GGA-PBEsol gives CaScCu2Si2 (calcium scandium copper silicide) in P-3m1, no. 164 (using the CaScCu2Ga2 cell parameters) a resistivity from phonons at 300 K (in the basal plane) of 18.30 μΩ cm, a resistivity from phonons at 300 K (along c) of 67.84 μΩ cm, an electron-phonon coupling constant λ of 0.234 and an electrons' mean free path at 300 K of 11.07 nm.
r2SCAN with HSE06 band edges gives the point defect B_Si in Si5O(PO4)6 in R-3, no. 148 (Wyckoff position 6c at (0, 0, 0.43)) (remark: further charges may be stable) a unpaired electrons (charge 0) of 1 and a unpaired electrons (charge -1) of 0.00.
r²SCAN gives the La-Au-Ga-Sn compound LaAu5Ga2Sn in P4/mmm, no. 123 a volume of 20.1 Å³/atom.
PBEsol+DMFT at 600 K, paramagnetic gives Ni2ZrRuCl12 (nickel zirconium ruthenium chloride) in Pc, no. 7 a largest instantaneous local moment along one axis by DMFT of 2.06 μB and a paramagnet's largest lasting local moment along one axis by DMFT of 1.90 μB.
r²SCAN predicts that Ca2GaGeN in P2_1/m, no. 11 (T = 300 K) has a median free path (heat carriers) of 43 nm, a median speed (heat carriers) of 2.9 km/s and a median lifetime (heat carriers) of 13 ps.
r²SCAN predicts that Al5N3PSb in R3m (on the lattice of Al5N3PAs) has a mean distance to the nearest neighbour of 2.011 Å and a mean distance from the Sb site to its 4 nearest neighbours of 2.533 Å.
LDA predicts that NaLiCd3O4 (sodium lithium cadmium oxide) in Cm, no. 8 (remark: doubtful: it includes the strain energy of another functional's geometry) has a formation energy of -1.42 eV/atom.
HSE06 + spin-orbit coupling gives electron carriers in Ca6Si2O in Fm-3m, no. 225 a Seebeck coefficient at 300 K (doping 1e+18 per cm³) of -368 μV/K, a Seebeck coefficient at 300 K (doping 1e+19 per cm³) of -182 μV/K and a Seebeck coefficient at 300 K (doping 1e+20 per cm³) of -57 μV/K.
r²SCAN gives NaBaIrH6 (sodium barium iridium hydride) in F-43m, no. 216 an electron density of states mass of 1.4 m_e, an effective density of conduction states at 300 K of 3.9e+19 per cm³, a distance to the next conduction band of 2.34 eV, a hole mass of 48 m_e, a hole density of states mass of 45 m_e and an effective density of valence states at 300 K of 7.5e+21 per cm³.
r2SCAN+rVV10 gives a film of triclinic HfZrO4(001) [baddeleyite (001)] on cubic C(100) a work of separation of 2.71 J/m², a shortest distance across of 1.43 Å and an interface dipole of -1.52 eV.
r²SCAN predicts that TiSiO4 in F-43m has an electron density of states mass of 8.5 m_e, an effective density of conduction states at 300 K of 6.2e+20 per cm³, a distance to the next conduction band of 0.40 eV, a hole mass of 1.9 m_e, a hole density of states mass of 11 m_e and an effective density of valence states at 300 K of 9.6e+20 per cm³.
r²SCAN gives Y6IrO12 in R-3 (at 300 K) a lattice thermal conductivity of 5.5 W/(m K), an isotopically pure lattice thermal conductivity of 5.5 W/(m K), a lattice thermal conductivity in 100 nm grains of 3.6 W/(m K), a lattice thermal diffusivity of 2.2 mm²/s, an isochoric heat capacity of 2.43 MJ/(m³ K) and a heat capacity weighted anharmonic linewidth percent of frequency of 2.1.
HSE gives the point defect Al_Sn in chalcopyrite BeSnAs2 a transition level above valence band (0/-1) of 0.03 eV and a transition level below conduction band (0/-1) of 1.31 eV.
RPA+ on r2SCAN's orbitals gives migration of the Co interstitial in diamond-cubic Si (charge state +1, unpaired electrons: 2) a migration barrier (in all three dimensions) of 0.63 eV.
r²SCAN gives ZrPdGe (zirconium palladium germanide) in P6_3mc, no. 186 a volume of 17.8 Å³/atom.
HSE06 with spin-orbit coupling gives Ba2Bi2O2Te3 in C2/m, no. 12 a calculated band gap of 1.01 eV.
r²SCAN gives the Pd-Pt-Al compound Pd5PtAl2 in Pbam, no. 55 a resistivity times mean free path along worst axis of 11.0 ×10⁻¹⁶ Ω m².
r²SCAN gives AgZr6N4 in Cmcm a mean Bader charge (Ag) of -1.96 e, a mean Bader charge (Zr) of 1.64 e and a mean Bader charge (N) of -1.97 e.
r²SCAN gives the Zr-Au compound Zr2Au in C2/m, no. 12 a states at the Fermi level per eV per atom of its element (Zr 4d) of 0.46 and a states at the Fermi level per eV per atom of its element (Au 5d) of 0.049.
r2SCAN+rVV10 and r2SCAN gives kermesite (Sb2OS2) a strongest Raman line of 319 cm-1, a strongest Raman line percent of area of 20, a strongest Raman line efficiency of 4100 ×10⁻⁹ per cm per sr, a total Raman efficiency of 20000 ×10⁻⁹ per cm per sr and a mean electronic permittivity of 7.81.
Experimentally, unstrained WSi2 (C11b, I4/mmm) has a refractive index of 3.369 (single crystal, at 400 nm, along c, reflectivity and ellipsometry). M06-2X predicts that hexagonal WSi2 in P6222 (+1% uniaxial strain along [0001]) has an onset of strong absorption (10 per μm) of 3.513 eV, a reflectance at 589 nm of 37.69 %, a refractive index at 589 nm of 4.181, an extinction coefficient at 589 nm of 0.000, a refractive index at 193 nm of 4.149 and an extinction coefficient at 193 nm of 2.430.
r²SCAN gives the Cu-Au-In compound Cu3AuIn in Imma, no. 74 a nearest neighbours (Cu–Cu) of 2.46 Å, a nearest neighbours (Cu–Au) of 2.67 Å and a nearest neighbours (Cu–In) of 2.74 Å.
r2SCAN+rVV10 with dielectric-dependent hybrid r2SCAN band edges predicts that the cubic AlP(110)/tetragonal CuInS2(110) heterojunction, fit 2 (remark: this method missed its lab check) has a valence offset (film less substrate) of -0.70 eV and a conduction offset (film less substrate) of 0.69 eV.
r²SCAN gives Sc2Ni6Ga in C2/m a colour CIELAB (L*) of 81, a colour CIELAB (a*) of 1, a colour CIELAB (b*) of 2 and a colour CIELAB (C*) of 2.